| formula | symmetry | method | unit cell volume (Z = 1) [Å³] |
|---|---|---|---|
| TaVWRu | P4mm | HSE06 hybrid DFT | 60.09 |